Computed values

crystal, symmetry, theory, remark, result
M'-type GdTaO4, -, SCAN+rVV10, other calculations of this phase find no net moment, magnetic moment 7.00 μB/formula unit
Mn4S5O3, Pm, GGA-PBEsol, not the ground state, magnetic moment 11.34 μB per formula unit
ScZr4N, C2/c, r2SCAN meta-GGA, -, net moment 0.00 μB/formula unit
Fe5Co3Pt2, P4/mmm, GGA-PBEsol, another spin order may be lower, magnetic moment 20.27 μB per formula unit
Sc3HfCo4, Pmmm, r2SCAN meta-GGA, -, total magnetic moment 1.5 μB/formula unit
PtCoGa, C2/m, TM, another spin order may be lower, total spin moment per formula unit 1.16 μB
CsScTe4, P4/nbm, r2SCAN+rVV10, -, total magnetic moment 0.00 μB/formula unit
KLi2AsSe4, I-42m, r2SCAN+rVV10, -, M_tot 0.00 μB per formula unit